DFT results

Ag3RhF6 in Fmmm / r2SCAN meta-GGA / energy above the ground-state hull: 60 meV atom⁻¹ / atomization energy per atom: 3.34 eV per atom / density ρ: 5.95 g/cc
cadmium sulfide (110) (F-43m) covered by hafnium oxide (100) (P42/nmc) / r2SCAN+rVV10 with HSE06 band edges / valence band discontinuity ΔEv (positive if higher in the film): -1.42 eV / conduction band discontinuity ΔEc (positive if higher in the film): 2.77 eV
CaTa2O11P2 in No. 15, hole carriers / r2SCAN+SOC / thermopower S with 1e+18 carriers/cm³ at 600 K: 744 uV/K / thermopower S with 1e+19 carriers/cm³ at 600 K: 546 uV/K / thermopower S with 1e+20 carriers/cm³ at 600 K: 349 uV/K / thermopower S with 1e+21 carriers/cm³ at 600 K: 163 uV/K
ZrHf4Sc3 in No. 25 / r2SCAN meta-GGA / bare Drude plasma energy: 3.05 eV / smallest principal value of unscreened ħω_p: 2.41 eV / lowest plasmon energy ħω_pl: 7.13 eV / solar energy absorption of an opaque layer: 45 % / visible light transmittance of a 10 nm film: 21 % / hyperbolic bandwidth: 0.00 eV
AlLa3O6 in No. 36 / first-order quasi-harmonic phonons in HSE06 (with r2SCAN's k-mesh correction) / mean atomic volume at room temperature from the HSE06 hybrid functional with lattice vibrations included: 15.65 Å3/atom / absolute ratio of negative- to positive-Grüneisen mode contributions to thermal expansion at room temperature (HSE06): 0.00 %
Ag2MgSnS4 in I-4, Mn on Sn's site / r2SCAN with HSE06 band edges (remark: further charges may be stable) / zero-phonon line energy E_ZPL for capture of a hole by the defect with charge -1: 1.09 eV / relaxation energy for hole capture in charge state -1: 0.16 eV / luminescence band maximum for radiative capture of a hole by the defect with charge -1: 0.93 eV / luminescence band width at room temperature for capture of a hole by the defect with charge -1: 0.21 eV
ThPt2Zn4 in I4/mmm / r2SCAN meta-GGA / density ρ: 12.61 g/cc / formation energy ΔEcp relative to the most competing phases: 220 meV atom⁻¹ / atomization energy per atom: 3.82 eV per atom / total DOS at the Fermi energy: 0.37 per eV per atom
C16H15NO in No. 1 / r2SCAN+rVV10 / elastic tensor component C45: -0.1 GPa / elastic tensor component C46: -1.0 GPa / elastic tensor component C56: -0.8 GPa
PdIr2Ta in No. 123 / r2SCAN meta-GGA / modulus of elasticity in shear: 158 GPa / Young modulus: 404 GPa / Poisson's ratio: 0.28 / density ρ: 18.7 g/cc / bulk modulus −V(∂P/∂V): 306 GPa / universal anisotropy index A^U: 0.30
Rb3OBr in No. 62 / r2SCAN+rVV10 / electron effective mass along a: 0.36 m_0 / me*[001]: 0.37 m_0 / effective mass of electrons along the crystallographic b axis: 0.39 m_0
Y2Ru2B2C in C2/m / r2SCAN meta-GGA / elastic tensor component C11: 282 GPa / elastic tensor component C12: 85.4 GPa / elastic tensor component C13: 83.3 GPa / elastic tensor component C22: 223 GPa / elastic tensor component C23: 87.0 GPa / elastic tensor component C33: 237 GPa
RbLuS2(0001) (R-3m) on top of indium nitride (10-10) (P63mc) / r2SCAN+rVV10 / work of separation (WoS): 0.363 J m-2 / minimum interfacial distance: 3.15 angstrom / potential step due to the interface dipole: -2.98 eV
yttrium orthoferrite (110) (Pnma) on top of nickel titanate (10-11) (R-3) / r2SCAN+rVV10 / work of separation (WoS): 2.27 J m-2 / minimum interfacial distance: 1.91 angstrom / potential step due to the interface dipole: -1.12 eV
PtPb2O6 in No. 58 / r2SCAN meta-GGA / elastic tensor component C11: 91.7 GPa / elastic tensor component C12: 67.3 GPa / elastic tensor component C13: 98.7 GPa / elastic tensor component C22: 269 GPa / elastic tensor component C23: 91.8 GPa / elastic tensor component C33: 217 GPa
Ti2Se in P63/mmc, on the lattice of Ti2Te / DFT (PBEsol) (remark: without LO-TO splitting) / highest-frequency Γ mode without LO–TO splitting: 254 cm-1
monolayer α-In2Se3 (octahedral indium down) in contact with indium(001) / r2SCAN+rVV10 / work of adhesion W_adh for rigid separation: 0.504 J m-2 / interface distance d: 2.95 angstrom / WF of the contact: 4.05 eV
TcReLaKO6 in No. 12 / HSE06 hybrid DFT / total magnetic moment per atom: 0.00 μB/atom
SnAgYTe3 in No. 63 / r2SCAN+rVV10 / hole mass along the a-axis: 0.24 m_0 / b-axis hole effective mass: 0.57 m_0 / hole effective mass along [001]: 0.99 m_0
Ga3Ru2Sr in No. 191 / DFT (PBEsol) / N(E) within ~0.2 eV of EF: 0.782 states/eV per atom / modulus of rigidity (Hill average): 48.33 GPa / VRH Young's modulus: 127.0 GPa / elastic stiffness coefficient c11: 151.9 GPa / elastic stiffness coefficient c12: 61.31 GPa / elastic stiffness coefficient c13: 106.8 GPa
aluminum(100) (Fm-3m) on top of InGaN2(100) (Pmc21) [wurtzite (11-20)] / r2SCAN+rVV10 (remark: this method failed a lab check: work of separation) / work of separation (WoS): 2.42 J m-2
Ni2ZrSnO6 in R3 / r2SCAN+U / highest phonon frequency ω_max: 716 cm-1 / highest Γ-point LO phonon wavenumber: 716 cm-1 / centroid of the phonon DOS: 354 cm-1 / Debye temperature from the mean lattice vibrational frequency: 678 K / largest phonon band gap: 63 cm-1 / vibrational energy at 0 K: 65.8 meV atom⁻¹
PdCu3O6 in No. 10 / HSE06 hybrid DFT / magnitude of the largest Cu magnetic moment within atomic spheres: 1.11 μ_B / magnitude of the largest O magnetic moment within atomic spheres: 0.25 μ_B
BiLuO4 in No. 15, (010) slab, top layer 2 O, then Lu / r2SCAN meta-GGA / Δz of surface O (positive away from the slab center): -0.01 angstrom
Co3Cs4F10 in No. 2 / r2SCAN+U / energy above the ground-state hull: 0.0 meV atom⁻¹ / density ρ: 4.77 g/cc